Calculations on MnNiSi (space group Pnma, #62) with r2SCAN yield a rms displacement at 298 K (Si, a) of 0.069 Å, a rms displacement at 298 K (Si, b) of 0.066 Å and a rms displacement at 298 K (Si, c) of 0.067 Å.
Calculations on Sr$_{2}$ZrSnO$_{6}$ (space group P2$_{1}$/c, #14) with r2SCAN yield a rms displacement at 298 K (Sr, a) of 0.082 Å, a rms displacement at 298 K (Sr, b) of 0.088 Å, a rms displacement at 298 K (Sr, c) of 0.083 Å, a rms displacement at 298 K (Zr, a) of 0.056 Å, a rms displacement at 298 K (Zr, b) of 0.056 Å and a rms displacement at 298 K (Zr, c) of 0.056 Å.
With r2SCAN, we obtain for Sr2PdF6 (space group Cmce) a rms displacement at 298 K (F, a) of 0.117 Å, a rms displacement at 298 K (F, b) of 0.118 Å and a rms displacement at 298 K (F, c) of 0.118 Å.
With r2SCAN, we obtain for Cu$_{3}$TaTe$_{2}$S$_{2}$ (space group Cmm2, #35) a rms displacement at 298 K (Cu, a) of 0.114 Å, a rms displacement at 298 K (Cu, b) of 0.123 Å, a rms displacement at 298 K (Cu, c) of 0.119 Å, a rms displacement at 298 K (Ta, a) of 0.077 Å, a rms displacement at 298 K (Ta, b) of 0.083 Å and a rms displacement at 298 K (Ta, c) of 0.082 Å.
With r2SCAN+rVV10, we obtain for AgInGeTe$_{4}$ (space group I$\bar{4}$, #82) a rms displacement at 298 K (Ag, c) of 0.159 Å, a rms displacement at 298 K (Ag, perpendicular to c) of 0.153 Å, a rms displacement at 298 K (In, c) of 0.126 Å, a rms displacement at 298 K (In, perpendicular to c) of 0.131 Å, a rms displacement at 298 K (Ge, c) of 0.112 Å and a rms displacement at 298 K (Ge, perpendicular to c) of 0.116 Å.
Calculations on B-Ta$_{2}$O$_{5}$ with r2SCAN yield a rms displacement at 298 K (Ta, a) of 0.061 Å, a rms displacement at 298 K (Ta, b) of 0.060 Å, a rms displacement at 298 K (Ta, c) of 0.058 Å, a rms displacement at 298 K (O, a) of 0.076 Å, a rms displacement at 298 K (O, b) of 0.076 Å and a rms displacement at 298 K (O, c) of 0.077 Å.
Calculations on Mo2C (space group Pnnm) with r2SCAN yield a rms displacement at 298 K (Mo, a) of 0.055 Å, a rms displacement at 298 K (Mo, b) of 0.057 Å, a rms displacement at 298 K (Mo, c) of 0.054 Å, a rms displacement at 298 K (C, a) of 0.067 Å, a rms displacement at 298 K (C, b) of 0.061 Å and a rms displacement at 298 K (C, c) of 0.059 Å.
Calculations on BaSnF₆ (space group R3̄) with r2SCAN yield a rms displacement at 298 K (Ba, c) of 0.098 Å, a rms displacement at 298 K (Ba, perpendicular to c) of 0.100 Å, a rms displacement at 298 K (Sn, c) of 0.084 Å, a rms displacement at 298 K (Sn, perpendicular to c) of 0.090 Å, a rms displacement at 298 K (F, c) of 0.128 Å and a rms displacement at 298 K (F, perpendicular to c) of 0.124 Å.
With r2SCAN+U, we obtain for AgFe3(SO4)2(OH)6 (space group R-3m) a rms displacement at 298 K (Ag, c) of 0.108 Å, a rms displacement at 298 K (Ag, perpendicular to c) of 0.215 Å, a rms displacement at 298 K (Fe, c) of 0.091 Å, a rms displacement at 298 K (Fe, perpendicular to c) of 0.077 Å, a rms displacement at 298 K (H, c) of 0.182 Å and a rms displacement at 298 K (H, perpendicular to c) of 0.144 Å.
Calculations on In$_{2}$CrF$_{5}$ (space group P$\bar{1}$, #2) with r2SCAN+U+rVV10 yield a rms displacement at 298 K (In, a) of 0.162 Å, a rms displacement at 298 K (In, b) of 0.161 Å, a rms displacement at 298 K (In, c) of 0.177 Å, a rms displacement at 298 K (Cr, a) of 0.101 Å, a rms displacement at 298 K (Cr, b) of 0.087 Å and a rms displacement at 298 K (Cr, c) of 0.113 Å.
Calculations on Al5O8 (space group P63mc) with r2SCAN yield a rms displacement at 298 K (Al, c) of 0.066 Å, a rms displacement at 298 K (Al, perpendicular to c) of 0.059 Å, a rms displacement at 298 K (O, c) of 0.066 Å and a rms displacement at 298 K (O, perpendicular to c) of 0.063 Å.
With r2SCAN, we obtain for Ba$_{6}$Ru$_{2}$ON$_{6}$ (space group R$\bar{3}$, #148) a rms displacement at 298 K (N, c) of 0.132 Å and a rms displacement at 298 K (N, perpendicular to c) of 0.108 Å.
With r2SCAN, we obtain for V$_{2}$GeC MAX phase a rms displacement at 298 K (V, c) of 0.060 Å, a rms displacement at 298 K (V, perpendicular to c) of 0.057 Å, a rms displacement at 298 K (Ge, c) of 0.056 Å, a rms displacement at 298 K (Ge, perpendicular to c) of 0.076 Å, a rms displacement at 298 K (C, c) of 0.067 Å and a rms displacement at 298 K (C, perpendicular to c) of 0.061 Å.
Calculations on LiVPO$_{4}$ (space group Cmcm, #63) with r2SCAN+U yield a rms displacement at 298 K (P, a) of 0.059 Å, a rms displacement at 298 K (P, b) of 0.059 Å, a rms displacement at 298 K (P, c) of 0.064 Å, a rms displacement at 298 K (O, a) of 0.083 Å, a rms displacement at 298 K (O, b) of 0.078 Å and a rms displacement at 298 K (O, c) of 0.078 Å.
Calculations on SrScSi4N7 (space group P63mc) with r2SCAN yield a rms displacement at 298 K (Sr, c) of 0.080 Å, a rms displacement at 298 K (Sr, perpendicular to c) of 0.082 Å, a rms displacement at 298 K (Sc, c) of 0.057 Å, a rms displacement at 298 K (Sc, perpendicular to c) of 0.059 Å, a rms displacement at 298 K (Si, c) of 0.052 Å and a rms displacement at 298 K (Si, perpendicular to c) of 0.053 Å.
Calculations on Fe(H2PO2)3 (space group R-3) with r2SCAN+rVV10 yield a rms displacement at 298 K (Fe, c) of 0.074 Å, a rms displacement at 298 K (Fe, perpendicular to c) of 0.115 Å, a rms displacement at 298 K (H, c) of 0.186 Å, a rms displacement at 298 K (H, perpendicular to c) of 0.175 Å, a rms displacement at 298 K (P, c) of 0.093 Å and a rms displacement at 298 K (P, perpendicular to c) of 0.109 Å.
With r2SCAN, we obtain for Na4OBr2 (space group I4/mmm) a rms displacement at 298 K (Na, c) of 0.153 Å, a rms displacement at 298 K (Na, perpendicular to c) of 0.163 Å, a rms displacement at 298 K (O, c) of 0.115 Å, a rms displacement at 298 K (O, perpendicular to c) of 0.100 Å, a rms displacement at 298 K (Br, c) of 0.128 Å and a rms displacement at 298 K (Br, perpendicular to c) of 0.147 Å.
With r2SCAN+rVV10, we obtain for Na$_{4}$HgP$_{2}$ (space group R$\bar{3}$m, #166) a rms displacement at 298 K (Na, c) of 0.174 Å, a rms displacement at 298 K (Na, perpendicular to c) of 0.143 Å, a rms displacement at 298 K (Hg, c) of 0.109 Å, a rms displacement at 298 K (Hg, perpendicular to c) of 0.143 Å, a rms displacement at 298 K (P, c) of 0.111 Å and a rms displacement at 298 K (P, perpendicular to c) of 0.126 Å.
Calculations on Y$_{3}$ScO$_{6}$ (space group R$\bar{3}$, #148) with r2SCAN yield a rms displacement at 298 K (Y, c) of 0.066 Å, a rms displacement at 298 K (Y, perpendicular to c) of 0.061 Å, a rms displacement at 298 K (Sc, c) of 0.067 Å, a rms displacement at 298 K (Sc, perpendicular to c) of 0.064 Å, a rms displacement at 298 K (O, c) of 0.080 Å and a rms displacement at 298 K (O, perpendicular to c) of 0.073 Å.
With r2SCAN+rVV10, we obtain for MgSnTe$_{2}$ (space group P3m1, #156) a rms displacement at 298 K (Mg, c) of 0.139 Å, a rms displacement at 298 K (Mg, perpendicular to c) of 0.137 Å, a rms displacement at 298 K (Sn, c) of 0.137 Å, a rms displacement at 298 K (Sn, perpendicular to c) of 0.144 Å, a rms displacement at 298 K (Te, c) of 0.131 Å and a rms displacement at 298 K (Te, perpendicular to c) of 0.129 Å.
Calculations on Be$_{2}$(BO$_{3}$)(OH) (space group Pbca, #61) with r2SCAN yield a rms displacement at 298 K (Be, a) of 0.068 Å, a rms displacement at 298 K (Be, b) of 0.077 Å, a rms displacement at 298 K (Be, c) of 0.076 Å, a rms displacement at 298 K (H, a) of 0.146 Å, a rms displacement at 298 K (H, b) of 0.142 Å and a rms displacement at 298 K (H, c) of 0.144 Å.
With r2SCAN+U, we obtain for CrO (space group Cccm, #66) a rms displacement at 298 K (Cr, a) of 0.086 Å, a rms displacement at 298 K (Cr, b) of 0.084 Å, a rms displacement at 298 K (Cr, c) of 0.065 Å, a rms displacement at 298 K (O, a) of 0.085 Å, a rms displacement at 298 K (O, b) of 0.085 Å and a rms displacement at 298 K (O, c) of 0.067 Å.
Calculations on MnSc2CrO6 (space group P21/c) with r2SCAN+U yield a rms displacement at 298 K (Cr, a) of 0.054 Å, a rms displacement at 298 K (Cr, b) of 0.053 Å, a rms displacement at 298 K (Cr, c) of 0.057 Å, a rms displacement at 298 K (O, a) of 0.071 Å, a rms displacement at 298 K (O, b) of 0.068 Å and a rms displacement at 298 K (O, c) of 0.077 Å.
With r2SCAN, we obtain for Na$_{2}$CaP$_{4}$O$_{12}$ (space group P4/nbm, #125) a rms displacement at 298 K (Na, c) of 0.126 Å, a rms displacement at 298 K (Na, perpendicular to c) of 0.138 Å, a rms displacement at 298 K (Ca, c) of 0.091 Å, a rms displacement at 298 K (Ca, perpendicular to c) of 0.082 Å, a rms displacement at 298 K (P, c) of 0.076 Å and a rms displacement at 298 K (P, perpendicular to c) of 0.073 Å.